At the Stillinger-Weber (force field) level, hexagonal Zn3SeTe2 (P63mc) (remark: without LO-TO splitting) shows a top optical phonon of 310 cm-1.
At the DFT (r2SCAN) level, cubic Lu3Au3Sb4 (I-43d) (remark: without LO-TO splitting) shows a top optical phonon of 181 cm-1.
According to DFT (r2SCAN), maximum microcline (KAlSi3O8) (remark: without LO-TO splitting) has a top optical phonon of 1145 cm-1.
According to DFT (r2SCAN), tetragonal Ba3Sn2 (P43212) (remark: without LO-TO splitting) has a top optical phonon of 143 cm-1.
According to DFT (r2SCAN), In2HgTe2 (P21/m) (remark: without LO-TO splitting) has a top optical phonon of 118 cm-1.
According to rVV10, monoclinic C16H24Br4CuN2 (C2) (remark: without LO-TO splitting) has a top optical phonon of 3191 cm-1.
At the DFT-PBEsol level, rhombohedral NaGaIn2I6 (R-3) (remark: without LO-TO splitting) shows a top optical phonon of 151 cm-1.
According to DFT-PBEsol, trigonal Li3LaAs2 (P-3m1) (remark: without LO-TO splitting) has a top optical phonon of 419 cm-1.